{"compound": "Nb3Se7", "space_group": "P6_3/m", "method": "vdW-DF-cx", "unit cell volume [Å³]": 855.2, "number of formula units Z": 4}
{"compound": "Li5Pt2Si", "space_group": "P-4m2", "method": "DFT-r2SCAN", "unit cell volume [Å³]": 106.5, "number of formula units Z": 1}
{"compound": "Fe2Mn3Pd4", "space_group": "C2/m", "method": "DFT-r2SCAN", "remark": "not the ground state", "volume of the unit cell [Å³]": 262.2, "number of atoms in the cell": 18}
{"compound": "B2SbAs", "space_group": "R3m", "method": "rSCAN", "unit-cell volume (hexagonal axes, 24 atoms) [Å³]": 382.1}
{"compound": "SnMoS4", "space_group": "P-6m2", "method": "DFT (LDA)", "cell volume (Z = 1) [Å³]": 112.3}
{"compound": "AcBeNpN3", "space_group": "P21/m", "method": "DFT-r2SCAN", "unit cell volume [Å³]": 182.5, "number of atoms in the cell": 12}
{"compound": "NbIr4Al5", "space_group": "P4/mmm", "method": "DFT-PBEsol", "unit cell volume [Å³]": 139.5, "number of atoms in the cell": 10}
{"compound": "Sn4Te5Se3", "space_group": "P3m1", "method": "DFT (LDA)", "cell volume V [Å³]": 327.6, "number of formula units Z": 1}